r2SCAN+rVV10 predicts that tetragonal copper cadmium germanium selenide has a total magnetization per formula unit of 0.00 μB.